Computed values

Calculations on monoclinic Fe₈Ti₃O₁₈ (C2/m, #12) with HSE yield a total spin moment of 0.00 μB per formula unit.
Calculations on orthorhombic Li₃ScC₄ (Immm, #71) with r²SCAN yield a net moment per formula unit of 0.00 μB.
Calculations on tetragonal CaFeAuSi₂ (I4̄m2, #119) with r²SCAN (remark: not the ground state) yield a net moment of 2.60 μB/formula unit.
Calculations on orthorhombic LiAgNi₂F₆ (Cmcm, #63) with PBE+U yield a total spin moment per formula unit of 0.00 μB.
With r²SCAN, we obtain for trigonal PuTa₂Ru₃ (P3̄m1, #164) (remark: the magnetic order is undecided) a net moment of 4.5 μB per formula unit.
Calculations on monoclinic Mn₃CoP₃ (C2/m, #12) with r2SCAN+rVV10 yield a net moment per formula unit of 3.72 μB.
Calculations on triclinic GeW₂S₆ (P1̄, #2) with r2SCAN+rVV10 yield a total spin moment of 0.00 μB per formula unit.
Calculations on monoclinic MgZnCl₄ (P2₁/c, #14) with r²SCAN yield a magnetic moment of 0.00 μB per formula unit.
With r²SCAN, we obtain for tetragonal Ba₄Nb₇O₁₅ (P4/mmm, #123) a net moment per formula unit of 0.00 μB.
With r²SCAN, we obtain for trigonal PbLaBiO₆ (P312, #149) a net moment of 0.00 μB/formula unit.
With r²SCAN, we obtain for Cu3Tl2Al8Pb2 (I4/mmm) a net moment per formula unit of 0.00 μB.
Calculations on BaLu2Rh6 (P-3m1) with GGA-PBE yield a total magnetic moment per formula unit of 0.00 μB.